First-principles data

| Compound | Space group | Method | Remark | Magnetic moment [μB/formula unit] |
|---|---|---|---|---|
| EuZn2P2 | P-3m1 | rVV10 | - | 6.98 |
| CoNi3Cu2Sn2 | Pm | PBEsol | - | 0.43 |
| AlBPN | P3m1 | HSE06 | - | 0.00 |
| K15N16O16ClF32 | P1 | r2SCANh | - | 0.00 |
| gadolinium oxytelluride (Gd2O2Te) | I4/mmm | r²SCAN | other calculations of this phase find no net moment | 14.00 |
| ilmenite-type manganese metatitanate | - | r2SCAN+U | - | 0.00 |
| VPd3Au2 | Cmmm | HSE06 | not the ground state | 2.75 |
| Nb11Pd9Te4 | C2/m | r²SCAN | - | 0.00 |